cubic AlIrNiMn (F4̄3m, cubic); DFT-r2SCAN; D(E_F): 0.23 per eV per atom
tetragonal CoMgY₂La (P4/mmm, tetragonal); DFT-r2SCAN; D(E_F): 1.30 per eV per atom
tetragonal Ga₂AuNiTe₄ (I4̄, tetragonal); r2SCAN+rVV10; D(E_F): 0.21 per eV per atom
tetragonal Ti₄Sb₂N (I4/mmm, tetragonal); DFT-r2SCAN; D(E_F): 0.66 per eV per atom
tetragonal Pt₅NiNb (P4/mmm, tetragonal); DFT-r2SCAN; D(E_F): 0.62 per eV per atom
hexagonal Ga₄InCa (P6/mmm, hexagonal); DFT-r2SCAN; D(E_F): 0.33 per eV per atom
Y3Au4Sn2Si2 (Immm); DFT-r2SCAN; D(E_F): 0.26 per eV per atom
orthorhombic Ga₅InMg₂ (Pbam, orthorhombic); DFT-r2SCAN; D(E_F): 0.32 per eV per atom
orthorhombic Al₅Rh₆Ni (Cmmm, orthorhombic); DFT-r2SCAN; D(E_F): 0.23 per eV per atom
orthorhombic AlNi₂La (Pmma, orthorhombic); DFT-r2SCAN; D(E_F): 0.46 per eV per atom
monoclinic Co₂Ag₄F₉ (C2/c, monoclinic); r2SCAN+U; D(E_F): 0.41 per eV per atom
NiAs-type zirconium monotelluride; DFT-r2SCAN; D(E_F): 0.38 per eV per atom
trigonal Ti₂PaBa₃O₉ (P3̄m1, trigonal); DFT-r2SCAN; D(E_F): 0.24 per eV per atom
tetragonal TaPtNiO₆ (P4₂nm, tetragonal); r2SCAN+U; D(E_F): 0.30 per eV per atom
tetragonal PtNi₂Fe₅ (I4/mmm, tetragonal); DFT-r2SCAN; D(E_F): 0.59 per eV per atom
tetragonal Zn₂RuBaGe (P4/mmm, tetragonal); DFT-r2SCAN; D(E_F): 0.28 per eV per atom
AgPdV2S4 (P-3m1); DFT-r2SCAN; D(E_F): 0.44 per eV per atom
tetragonal PtRh₂Hf (P4/mmm, tetragonal); DFT-r2SCAN; D(E_F): 0.57 per eV per atom
tetragonal AlRu₄Nb₃ (P4/mmm, tetragonal); DFT-r2SCAN; D(E_F): 0.51 per eV per atom
orthorhombic PdNi₂B (Cmcm, orthorhombic); DFT-r2SCAN; D(E_F): 0.59 per eV per atom
orthorhombic FeMn₂Si (Pmmm, orthorhombic); DFT-r2SCAN; D(E_F): 0.47 per eV per atom
tetragonal Mo₄Zr₃ (I4/mmm, tetragonal); DFT-r2SCAN; D(E_F): 0.86 per eV per atom
NiTe2Se2 (C2/m); r2SCAN+rVV10; D(E_F): 0.42 per eV per atom
tetragonal Pt₉NiCr₂ (P4/mmm, tetragonal); DFT-r2SCAN; D(E_F): 1.24 per eV per atom